DFT results

Task: estimate the r2SCAN result for Rh$_2$CuGa$_4$ (space group R$\bar{3}$m).
Answer: magnetic moment per formula unit 0.00 μB